{"formula": "AgCaSr2", "sg": "P4mm", "xc": "r²SCAN+rVV10", "remark": "doubtful", "avg. Fermi velocity vF [10⁵ m/s]": 3.408}
{"formula": "1T-SSeTi", "sg": "P3m1", "xc": "LDA (VWN)", "avg. Fermi velocity vF [10⁵ m/s]": 3.256}